DFT results

Sc4Ir2ZnGa [R-3m] by DFT (r2SCAN) → mean Bader basin volume (Sc) 10.5 Å³, mean Bader basin volume (Ir) 29.2 Å³, mean Bader basin volume (Zn) 18.4 Å³, mean Bader basin volume (Ga) 20.5 Å³
TiV2Pt [Ama2] by DFT (r2SCAN) → mean Bader basin volume (Ti) 10.1 Å³, mean Bader basin volume (V) 11.7 Å³, mean Bader basin volume (Pt) 24.0 Å³
zinc selenite [#12] by r2SCAN+rVV10 → mean Bader basin volume (Zn) 8.3 Å³, mean Bader basin volume (Se) 16.8 Å³, mean Bader basin volume (O) 14.0 Å³
Rh-Ga-Sn compound Rh6Ga5Sn [#65] by DFT (r2SCAN) → mean Bader basin volume (Rh) 16.5 Å³, mean Bader basin volume (Ga) 11.2 Å³, mean Bader basin volume (Sn) 14.5 Å³
ScHf2ZnN (scandium hafnium zinc nitride) [#123] by DFT (r2SCAN) → mean Bader basin volume (Sc) 11.2 Å³, mean Bader basin volume (Hf) 17.2 Å³, mean Bader basin volume (Zn) 25.1 Å³, mean Bader basin volume (N) 12.4 Å³
BaTaS3 (barium tantalum sulfide) [#221] by DFT (r2SCAN) → mean Bader basin volume (Ba) 26.0 Å³, mean Bader basin volume (Ta) 12.3 Å³, mean Bader basin volume (S) 25.5 Å³
Y-Hf-Ir-Ga compound Y2HfIr4Ga3 [#115] by DFT (r2SCAN) → mean Bader basin volume (Y) 15.4 Å³, mean Bader basin volume (Hf) 14.3 Å³, mean Bader basin volume (Ir) 25.0 Å³, mean Bader basin volume (Ga) 14.1 Å³
Sr3Ga2N4 (strontium gallium nitride) [#52] by DFT (r2SCAN) → mean Bader basin volume (Sr) 17.9 Å³, mean Bader basin volume (Ga) 10.4 Å³, mean Bader basin volume (N) 17.7 Å³
GaSiF5 [#71] by DFT (r2SCAN) → mean Bader basin volume (Ga) 23.3 Å³, mean Bader basin volume (Si) 2.4 Å³, mean Bader basin volume (F) 15.3 Å³
MnAl [I41/amd] by DFT (r2SCAN) → mean Bader basin volume (Mn) 15.9 Å³, mean Bader basin volume (Al) 11.9 Å³
Pu2Au3Al4Si2 (plutonium gold aluminum silicide) [#65] by DFT (r2SCAN) → mean Bader basin volume (Pu) 21.6 Å³, mean Bader basin volume (Au) 33.5 Å³, mean Bader basin volume (Al) 7.8 Å³, mean Bader basin volume (Si) 19.0 Å³
NiCr3(PO4)6 [#1] by r2SCAN+U → mean Bader basin volume (Ni) 7.1 Å³, mean Bader basin volume (Cr) 6.4 Å³, mean Bader basin volume (P) 2.8 Å³, mean Bader basin volume (O) 14.9 Å³
Cr2V4O13 [P21/c] by r2SCAN+U → mean Bader basin volume (Cr) 7.6 Å³, mean Bader basin volume (V) 7.7 Å³, mean Bader basin volume (O) 16.1 Å³
hexagonal Ni3Sn by DFT (r2SCAN) → mean Bader basin volume (Ni) 11.7 Å³, mean Bader basin volume (Sn) 15.2 Å³
Li2Sn(OH)6 [P21/c] by DFT (r2SCAN) → mean Bader basin volume (Li) 3.1 Å³, mean Bader basin volume (Sn) 10.0 Å³, mean Bader basin volume (O) 16.5 Å³, mean Bader basin volume (H) 1.9 Å³
YbNi2H6 (ytterbium nickel hydride) [#191] by DFT (r2SCAN) → mean Bader basin volume (Yb) 14.9 Å³, mean Bader basin volume (Ni) 11.6 Å³, mean Bader basin volume (H) 5.0 Å³